Simulation summary

| crystal | space group | method | result |
|---|---|---|---|
| KLiSn2 | I41/acd | r2SCAN+rVV10 | conventional cell volume 2270 Å³; number of formula units Z 16; volume per atom 35.47 Å³ |
| KAgSn2Br6 | P1 | r2SCAN+rVV10 | unit cell volume (Z = 1) 315.6 Å³ |
| cubic double perovskite Ba2CaOsO6 | - | GGA-PBEsol | volume of the conventional unit cell (40 atoms) 572.8 Å³ |
| CuAlHfTiO6 | R3 | GGA-PBE | volume of the unit cell (hexagonal axes) 316.7 Å³; number of formula units Z 3 |
| Co3Ag3Cu | R3m | r²SCAN | volume of the conventional unit cell (hexagonal axes, 21 atoms) 291.1 Å³ |
| Sb2Te3 | P-3m1 | optB86b-vdW | volume of the conventional unit cell 167.0 Å³; number of atoms in the cell 5 |
| rock-salt BaPo | - | r2SCAN+rVV10 | unit cell volume (8 atoms) 365.2 Å³ |
| MgFeF6 | Cmmm | r2SCAN+U | volume of the unit cell 393.6 Å³; number of atoms in the cell 32; volume per atom 12.30 Å³ |
| Cs2(CN)(N3) | Pnma | r²SCAN | unit cell volume 691.6 Å³; number of formula units Z 4 |
| Cu3SbTeS3 | R3m | HSE | conventional cell volume (hexagonal axes) 516.8 Å³; number of atoms in the cell 24 |
| Si | - | GGA-PBE | unit cell volume (8 atoms) 163.5 Å³; volume per atom 20.44 Å³ |
| Tl3VO4 | Imm2 | PET-OMat-S (machine-learned potential) | unit-cell volume (16 atoms) 343.9 Å³; volume per atom 21.49 Å³ |